Calculated properties

We ran DFT (r2SCAN) on Ir4Ag2B3 (space group Amm2) and found that its distance to the convex hull is 21 meV atom⁻¹, its cohesive energy per atom is 6.05 eV/atom, its D(E_F) is 0.30 per eV per atom, its band-structure Sommerfeld coefficient γ_band is 6.39 mJ/(mol K²), its density ρ is 15 g/cc and its spin-orbit-corrected formation energy per atom is -0.164 eV/atom.
We ran DFT-PBEsol on PtAg3 (space group P4/mmm) and found that its lowest ω_opt(Γ) (< 0 if imaginary) is 75.82 cm-1, its average linear thermal expansion coefficient at 300 K is 13.75 ×10⁻⁶ K⁻¹, its Grüneisen constant γ at 300 K is 2.456, its heat capacity C_p at 300 K is 100.84 J/(mol K) and its entropy at 298.15 K is 162.24 J/(mol K).
When glassy Ge-Te-As (31 at.% Te and 28 at.% As, balance Ge) is calculated with r2SCAN+rVV10 (remark: a learned potential made the glass), the vibrational entropy (300 K) is 5.00 k_B per atom and the zero point energy E_ZP is 24.8 meV atom⁻¹.
We ran DFT (r2SCAN) on Au6SnGe2 (space group C2/m) and found that its distance to the convex hull is 78 meV atom⁻¹, its cohesive energy per atom is 3.46 eV/atom, its D(E_F) is 0.33 per eV per atom, its band-structure Sommerfeld coefficient γ_band is 6.93 mJ/(mol K²), its density ρ is 13.43 g/cc and its spin-orbit-corrected formation energy per atom is 0.051 eV/atom.
When Sr2PtAu3Zn4 (space group P-4m2) is calculated with DFT (r2SCAN), the distance to the convex hull is 31 meV atom⁻¹, the cohesive energy per atom is 3.13 eV/atom, the D(E_F) is 0.41 per eV per atom, the band-structure Sommerfeld coefficient γ_band is 9.8 mJ/(mol K²), the density ρ is 9.75 g/cc and the spin-orbit-corrected formation energy per atom is -0.588 eV/atom.
We ran DFT (r2SCAN) on Hf3AuIn2 (space group P4/mmm) and found that its distance to the convex hull is 43 meV atom⁻¹, its cohesive energy per atom is 4.88 eV/atom, its D(E_F) is 0.55 per eV per atom, its band-structure Sommerfeld coefficient γ_band is 7.74 mJ/(mol K²), its density ρ is 12.96 g/cc and its spin-orbit-corrected formation energy per atom is -0.342 eV/atom.
We ran PBEsol+DMFT on Ti2AuAg3 (space group P4mm) and found that its Sommerfeld constant is 20.778 mJ/(mol K²).
When YMn2Al (space group Pmc21) is calculated with DFT (r2SCAN), the distance to the convex hull is 48 meV atom⁻¹, the cohesive energy per atom is 3.79 eV/atom, the D(E_F) is 0.30 per eV per atom, the band-structure Sommerfeld coefficient γ_band is 2.80 mJ/(mol K²) and the density ρ is 4.89 g/cc.